Simulation summary

| formula | symmetry | functional | spectral position of the reflectivity minimum [nm] | R_min at the reflectivity dip [%] |
|---|---|---|---|---|
| Sc5Pd4In intermetallic | P4/mmm, #123 | r²SCAN | 440 | 27 |
| SrCaIr2N2 | P-4m2 | r²SCAN | 550 | 34 |
| Hf4PdCuP2 (hafnium palladium copper phosphide) | Pm, #6 | r²SCAN | 500 | 39 |
| ScRu3Sn2 intermetallic | P-3m1, #164 | r²SCAN | 430 | 43 |
| AgNiSe2 | P63/mmc | r²SCAN | 690 | 31 |
| Nb12InAl3 | Pmmm | r²SCAN | 480 | 53 |
| Rh2Si (rhodium silicide) | Fm-3m, #225 | r²SCAN | 520 | 52 |
| Cu2AgGa intermetallic | Pmmn, #59 | r²SCAN | 480 | 37 |
| NbPd6Bi | P4/mmm | r²SCAN | 480 | 57 |
| nickel carbide | P6_322, #182 | r²SCAN | 550 | 43 |
| MgZrRh2 | P4/mmm | r²SCAN | 390 | 44 |
| Ba3BiTe2O9 | P-3m1, #164 | r²SCAN | 610 | 14 |